Computed values

According to r2SCAN meta-GGA, Ba in the Ru matrix (T = 850 K) has a free energy of segregation to grain boundaries of -1.188 eV, a segregation energy at the deepest site of -2.738 eV and a volume added per dissolved atom of 12.670 Å³.
At the r2SCAN meta-GGA level, Br in Ta at 650 K shows a free energy of segregation to grain boundaries of -1.498 eV, a segregation energy at the deepest site of -2.533 eV and a volume added per dissolved atom of 2.323 Å³.